Within HSE06+SOC, electron transport in Ag2MgGeS4 (space group Pmn21, orthorhombic) is found to have a Seebeck coefficient at 300 K (doping 1e+18 per cm³) of -313 μV/K, a Seebeck coefficient at 300 K (doping 1e+19 per cm³) of -136 μV/K and a Seebeck coefficient at 300 K (doping 1e+20 per cm³) of -37 μV/K.
Within r2SCAN, GdC6N9 (space group Cmcm, orthorhombic) is found to have an energy above hull of 288 meV/atom, a cohesive energy of 5.83 eV/atom and a density of 2.59 g/cm³.
Within r2SCAN, Zr4CoN2 (space group Cmcm) is found to have a shear modulus of 111 GPa and a Young's modulus of 276 GPa.
BaZn2 (space group C2/c, monoclinic) was studied in r2SCAN, where its plasma frequency equals 3.52 eV, its rms Fermi velocity equals 4.80 ×10⁵ m/s, its resistivity times mean free path equals 22.0 ×10⁻¹⁶ Ω m², its lowest plasma frequency equals 3.27 eV, its highest plasma frequency equals 3.90 eV and its resistivity times mean free path along best axis equals 18.3 ×10⁻¹⁶ Ω m².